Simulation summary

crystal	symmetry	case	method	remark	result	experimental value
Fe2Pd6Pt	P2_1/c	-	r²SCAN	-	magnetic moment 1.0 μ_B/atom	-
Cs2MnI5	P4/mmm	-	r2SCAN+U+rVV10	-	magnetic moment 0.5 μ_B/atom	-
C22H12Cl2	P21/c	-	r2SCAN+rVV10	-	V_zz(Cl) 34.3 ×10²¹ V/m²; asymmetry parameter η of the Cl EFG tensor 0.18; magnitude of C_Q(Cl) 67.8 MHz; highest pure quadrupole resonance frequency of chlorine 34.1 MHz	-
Ag3NbS4	P-43m	hole carriers	HSE06 with spin–orbit coupling	-	900 K Seebeck coefficient when doped to 1e+18 carriers per cubic centimeter 738 μV K⁻¹; 900 K Seebeck coefficient when doped to 1e+19 carriers per cubic centimeter 540 μV K⁻¹; 900 K Seebeck coefficient when doped to 1e+20 carriers per cubic centimeter 343 μV K⁻¹; 900 K Seebeck coefficient when doped to 1e+21 carriers per cubic centimeter 156 μV K⁻¹	-
PrRhIn5	P4/mmm	-	r²SCAN	-	V_zz(Rh) -0.48 ×10²¹ V/m²; asymmetry parameter η of the Rh EFG tensor 0.00	-
FeNiSb4	P2/m	-	r²SCAN	-	calculated density 8.00 g/cc; energy above the convex hull of competing phases 41 meV per atom; cohesive energy per atom 3.31 eV atom⁻¹; density of states at the Fermi level 0.24 per eV per atom	Fe0.5Ni0.5Sb2 (alloy, loellingite, Pnnm): density 8.12 g/cm³
YNi2Cu	R-3m	(11-20) surface, 4.0 Å film	SOGGA	doubtful: it includes the strain energy of another functional's geometry	surface energy σ 1.9 J m⁻²	-
SrMoSbO6	P-31c	-	r2SCAN+U	-	effective mass of electrons 7.20 m0	-
InGaZnO4	P2/m	vacancy of Zn next to a vacancy of Zn, an ordered alloy	HSE	v_Zn–v_Zn(-4) may not be converged; v_Zn–v_Zn can rearrange into a lower defect; shallow levels aren't counted	lowest charge at which the defect is stable -4 e	-
Ga4Al4As6BiSb	Pm	-	r²SCAN	-	formation energy per atom -0.4 eV atom⁻¹	-
Cu3RuS4	I-42m	99Ru Mössbauer spectrum	r²SCAN	-	Ru IS vs. Ru metal -0.18 mm/s; nuclear quadrupole coupling constant of ruthenium -0.16 mm/s; V_zz(Ru) -2.07 ×10²¹ V/m²; asymmetry parameter η of the Ru EFG tensor 0.00	-
CeFe2Ge2	I4/mmm	-	r²SCAN	-	μ_0M 0.82 T; spin polarization at the Fermi level 13 %	-
lithium orthoniobate	Pmn2_1	hole carriers	r2SCAN with spin–orbit coupling	The holes are so heavy that they may hop rather than move in bands, which the calculation assumes	900 K Seebeck coefficient when doped to 1e+18 carriers per cubic centimeter 932 μV K⁻¹; 900 K Seebeck coefficient when doped to 1e+19 carriers per cubic centimeter 734 μV K⁻¹; 900 K Seebeck coefficient when doped to 1e+20 carriers per cubic centimeter 535 μV K⁻¹; 900 K Seebeck coefficient when doped to 1e+21 carriers per cubic centimeter 338 μV K⁻¹	-
Zr2N2S	P63/mmc	-	HSE	-	computed E_g (direct) 2.61 eV; calculated density 5.59 g/cc; energy above the convex hull of competing phases -177 meV per atom	-
2H-AgInO2	P63/mmc	holes	r2SCAN with spin–orbit coupling	The undoped crystal's own electrons and holes change the coefficient by 10 μV/K or more up to 10¹⁸ per cm³ at 600 K and up to 10¹⁹ at 900 K, and the second set's often at heavier doping and lower temperature too. Those values, of which some even have their sign reversed, hang on the gap, and on giving electrons and holes the same relaxation time. r2SCAN usually makes a gap too narrow. HSE06 gives these bands a gap of 1.64 eV	300 K Seebeck coefficient when doped to 1e+18 carriers per cubic centimeter 785 μV K⁻¹; 300 K Seebeck coefficient when doped to 1e+19 carriers per cubic centimeter 586 μV K⁻¹; 300 K Seebeck coefficient when doped to 1e+20 carriers per cubic centimeter 388 μV K⁻¹; 300 K Seebeck coefficient when doped to 1e+21 carriers per cubic centimeter 188 μV K⁻¹	-
calcium selenate	I4_1/amd	-	r²SCAN	-	pressure derivative of the band gap 43.9 meV/GPa; computed change in band gap per unit volumetric strain -3.26 eV; computed direct-gap volume deformation potential a_V -3.26 eV; bulk modulus 74.2 GPa	-